Computed values

compound & space group & system & theory & result \\
\hline
MgCu4Sn & F-43m & (100) surface, ending in half a plane of Mg over 2 Cu & r2SCAN meta-GGA & surface energy σ 1.36 J m⁻² \\
Sr3CaO4 & Cmmm & Li on Ca's site & r²SCAN with HSE06 band edges & no. of unpaired e⁻ (charge +2) 1; no. of unpaired e⁻ (charge +1) 0.00; no. of unpaired e⁻ (charge 0) 1; no. of unpaired e⁻ (charge -1) 0.00 \\
cubic BeCd$_3$S$_4$ & P-43m & Se replacing S (Se$_{\mathrm{S}}$), 1/16 substitution & HSE06 hybrid DFT & theoretical maximum gap around the Fermi energy 2.604 eV; theoretical gap between the highest occupied and lowest unoccupied levels 2.604 eV \\
triclinic Ca$_4$C$_3$S & P1 & - & r2SCAN meta-GGA & ω$_p$ 0.26 eV; rms Fermi velocity ⟨v_F²⟩^(1/2) 1.57 ×10⁵ m/s; minimum plasma energy ħω_p 0.13 eV; ħω_p (max) 0.39 eV; ρ × λ (best axis) 601 ×10⁻¹⁶ Ω m² \\